| Formula | Space group | Case | Theory | Remark | Result |
|---|---|---|---|---|---|
| barium titanium trisulfide | C2/m, monoclinic | on the lattice of BaHfS3 | r2SCAN | - | lowest zone-centre optic mode frequency (negative when imaginary) -182.8 cm⁻¹ |
| Ta2CoAl3 | R-3m | - | PBEsol | - | lowest zone-centre optic mode frequency (negative when imaginary) 106.3 cm⁻¹; phonon contribution to the basal-plane electrical resistivity at room temperature 39.71 uOhm cm; phonon-limited resistivity along the c axis at room temperature 32.23 uOhm cm; EPC constant λ 0.380; mean free path l_e of conduction electrons at room temperature 3.771 nm |
| FeIn | P4/mmm, tetragonal | - | r2SCAN | doubtful: it relaxed to a cell whose proportions differ from the given one's by over 8% | lowest zone-centre optic mode frequency (negative when imaginary) 154.2 cm⁻¹ |
| Mg₃Pb₃Se₅Te | P3m1, trigonal | on the lattice of Mg3Cd3Se5Te | PBEsol | - | lowest zone-centre optic mode frequency (negative when imaginary) -32.70 cm⁻¹ |
| Cu₂SnTe₃ | Imm2, orthorhombic | - | PET-OMat-S (machine-learned potential) | - | lowest zone-centre optic mode frequency (negative when imaginary) 42.51 cm⁻¹ |
| InAl₃As₂Sb₂ | R3m, rhombohedral | on the lattice of InAl3P2Sb2 | PET-OMAD-S (machine-learned potential) | - | lowest zone-centre optic mode frequency (negative when imaginary) 30.80 cm⁻¹ |
| VRhCoZn | I-4m2 | at 20 GPa | PBEsol | - | lowest zone-centre optic mode frequency (negative when imaginary) 187.9 cm⁻¹ |
| Ba₂AuCu | Fm3̄m, cubic | - | HSE06 | - | lowest zone-centre optic mode frequency (negative when imaginary) 47.14 cm⁻¹ |
| Pb₂CdSe₂Te | P3̄m1, trigonal | - | PBEsol | - | lowest zone-centre optic mode frequency (negative when imaginary) 51.61 cm⁻¹ |
| MgGeP2 | I-42d | +2.25% shear strain between [100] and [001] | PBEsol | - | lowest zone-centre optic mode frequency (negative when imaginary) 99.17 cm⁻¹ |
| RbMgSbI₆ | P312, trigonal | - | HSE06 | - | lowest zone-centre optic mode frequency (negative when imaginary) 24.24 cm⁻¹ |
| CuMn₂InTe₄ | I4̄2m, tetragonal | - | r2SCAN | - | lowest zone-centre optic mode frequency (negative when imaginary) 50.59 cm⁻¹ |
| ZrPd₂P₂ | P3̄m1, trigonal | - | PBEsol | - | lowest zone-centre optic mode frequency (negative when imaginary) 127.2 cm⁻¹; phonon contribution to the basal-plane electrical resistivity at room temperature 22.83 uOhm cm; phonon-limited resistivity along the c axis at room temperature 18.53 uOhm cm; EPC constant λ 0.567; mean free path l_e of conduction electrons at room temperature 4.493 nm |
| Ga3Al2AsSb4 | R3m | - | PET-OMAD-S (machine-learned potential) | - | lowest zone-centre optic mode frequency (negative when imaginary) 33.00 cm⁻¹ |
| ordered Sn₀.₅Ge₀.₅O₂ | I4₁md, tetragonal | - | PBEsol | - | lowest zone-centre optic mode frequency (negative when imaginary) 119.2 cm⁻¹; isotropic average of the lattice thermal conductivity tensor at room temperature 15.76 W/(m·K); lattice thermal conductivity perpendicular to the c axis at room temperature 12.65 W/(m·K); lattice thermal conductivity κ_L along c at room temperature 21.99 W/(m·K); average κ_L at room temperature (isotopically pure) 16.19 W/(m·K) |
| ordered Sc₀.₅In₀.₅N | P3m1, trigonal | - | r2SCAN | - | lowest zone-centre optic mode frequency (negative when imaginary) 126.3 cm⁻¹; isotropic average of the lattice thermal conductivity tensor at room temperature 65.14 W/(m·K); lattice thermal conductivity perpendicular to the c axis at room temperature 74.13 W/(m·K); lattice thermal conductivity κ_L along c at room temperature 47.17 W/(m·K); average κ_L at room temperature (isotopically pure) 65.46 W/(m·K) |
| Ba₂Sc₂O₅ | P4/mmm, tetragonal | at 6 GPa | r2SCAN | - | lowest zone-centre optic mode frequency (negative when imaginary) 94.18 cm⁻¹ |
| K2CoF2Br2 | C2/m | +1% biaxial strain in the (001) plane | PBEsol | doubtful: the cell isn't fully relaxed | lowest zone-centre optic mode frequency (negative when imaginary) 64.90 cm⁻¹ |
| Ru₄CuAl₅ | P4/mmm, tetragonal | - | PET-OMat-S (machine-learned potential) | - | lowest zone-centre optic mode frequency (negative when imaginary) 78.86 cm⁻¹ |
| Y₂AlN₃ | Immm, orthorhombic | +2.4% biaxial strain in the (010) plane, other dimensions held | PBEsol | - | lowest zone-centre optic mode frequency (negative when imaginary) -273.3 cm⁻¹ |
| Föppl-structure dilithium peroxide | - | +1% biaxial strain in the (11-20) plane | PBEsol | - | lowest zone-centre optic mode frequency (negative when imaginary) 119.9 cm⁻¹; mean electronic dielectric constant ε_∞ 3.142; long-wavelength refractive index n_∞ averaged over polarisation directions 1.772 |
| GeSiCSn | Cc, monoclinic | at 10 GPa | PET-MAD-S 1.6+D3(BJ) (machine-learned potential) | - | lowest zone-centre optic mode frequency (negative when imaginary) 103.9 cm⁻¹ |
| Ca2CoPt3 | R-3m | - | r2SCAN | not the ground state | lowest zone-centre optic mode frequency (negative when imaginary) 79.23 cm⁻¹ |
| PrInSe₂ | Amm2, orthorhombic | - | SevenNet-0 (machine-learned potential) | - | lowest zone-centre optic mode frequency (negative when imaginary) 47.04 cm⁻¹ |
| MgZn₃Zr₄Rh₄ | I4mm, tetragonal | -0.8% uniaxial strain along [001] | r2SCAN | - | lowest zone-centre optic mode frequency (negative when imaginary) 57.81 cm⁻¹ |
| KLi₂SbS₄ | I4̄2m, tetragonal | +1.5% shear strain between [110] and [001] | r2SCAN | - | lowest zone-centre optic mode frequency (negative when imaginary) 89.33 cm⁻¹; mean electronic dielectric constant ε_∞ 4.118; long-wavelength refractive index n_∞ averaged over polarisation directions 2.029 |
| Ti₂Pt₂Ni₂InAl | P4̄m2, tetragonal | -1% uniaxial strain along [001] | SevenNet-0 (machine-learned potential) | - | lowest zone-centre optic mode frequency (negative when imaginary) -51.27 cm⁻¹ |
| bismuth trisulfide | R3̄c, rhombohedral | - | HSE06 | - | lowest zone-centre optic mode frequency (negative when imaginary) 27.07 cm⁻¹ |
| Nb₂RuAl₃ | R3̄m, rhombohedral | - | HISS | - | lowest zone-centre optic mode frequency (negative when imaginary) 88.81 cm⁻¹ |
| CoNi₃Cu₂Sn₂ | Fmmm, orthorhombic | at 3 GPa | SevenNet-0 (machine-learned potential) | - | lowest zone-centre optic mode frequency (negative when imaginary) 43.19 cm⁻¹ |
| W₆GeSi₂ | P6̄2m, hexagonal | - | PET-OMat-S (machine-learned potential) | - | lowest zone-centre optic mode frequency (negative when imaginary) 41.26 cm⁻¹ |
| MgCd₅Se₆ | P3m1, trigonal | - | PBEsol | - | lowest zone-centre optic mode frequency (negative when imaginary) 21.40 cm⁻¹; isotropic average of the lattice thermal conductivity tensor at room temperature 5.230 W/(m·K); lattice thermal conductivity perpendicular to the c axis at room temperature 5.772 W/(m·K); average κ_L at room temperature (isotopically pure) 5.344 W/(m·K) |